DFT results

G0W0 from r2SCAN, with spin-orbit coupling where it matters, averaged at 300 K, over all directions predicts that Sr2La2MgTi3O12 (P1) has a G0W0 avg. electron mass m* of 0.955 m₀.